First-principles data

Cu3Au4Zn2 in C2/m / r2SCAN meta-GGA / ΔH_f -0.1 eV per atom
LaRh2B2C in I4/mmm / GGA-PBEsol / ΔH_f -0.6 eV per atom
Sr2Au2Bi in Cmmm / vdW-DF2 (remark: doubtful: it includes the strain energy of another functional's geometry) / ΔH_f -0.9 eV per atom
LaCuNiP2 in I-4m2 / r2SCAN-L / ΔH_f -0.9 eV per atom
RbLiHgF4 in P21/m / r2SCAN meta-GGA / ΔH_f -2.4 eV per atom
NbCd3 in Pm-3m / optPBE-vdW / ΔH_f 0.1 eV per atom
Ba2LaBiO6 in P21/c / r2SCAN meta-GGA / ΔH_f -2.6 eV per atom
BaGa3Al4 in P4/mmm / DFT-LDA / ΔH_f -0.2 eV per atom
Zn2As2O7 in C2/m / r2SCAN meta-GGA / ΔH_f -1.5 eV per atom
MgPd9Al2 in P4/mmm / r2SCAN meta-GGA / ΔH_f -0.6 eV per atom
FeCoAl4 in P4/mmm / GGA-PBEsol / ΔH_f -0.4 eV per atom
CrFePt6 in Pmma, SL with (m, n) = (2, 2) / PET-OMat-S (machine-learned potential) / ΔH_f -0.2 eV per atom
GaVO4 in C2/m / r2SCAN+D3(BJ) / ΔH_f -2.3 eV per atom
Rb2AgSbTe4 in I-42m / HSE06 hybrid DFT / ΔH_f -0.5 eV per atom
Hf3CuGa3 in Cmcm / r2SCAN meta-GGA / ΔH_f -0.5 eV per atom
VMoNi4 in Pmmn, SL with (m, n) = (2, 2) / PET-OMat-S (machine-learned potential) / ΔH_f -0.2 eV per atom
Zn2SnSiAs4 in I-4 / GGA-PBEsol / ΔH_f -0.2 eV per atom
Co3Ni8 in C2/m / SOGGA (remark: doubtful: it includes the strain energy of another functional's geometry) / ΔH_f 0.0 eV per atom
In2PdNi in P4/mmm / AM05 / ΔH_f -0.3 eV per atom
AgSb3S6 in C2/m / AM05 (remark: doubtful: it includes the strain energy of another functional's geometry) / ΔH_f -0.1 eV per atom
Na2LiSnBr6 in R3 / r2SCAN+rVV10 / ΔH_f -1.3 eV per atom
CsLaTeSe in R3m / PET-MAD-S 1.6 (machine-learned potential) / ΔH_f -1.9 eV per atom
HfZrSn2S8 in C2/m / r2SCAN meta-GGA / ΔH_f -1.1 eV per atom
Am4O3Br4 in Pmm2 / r2SCAN+rVV10 / ΔH_f -2.6 eV per atom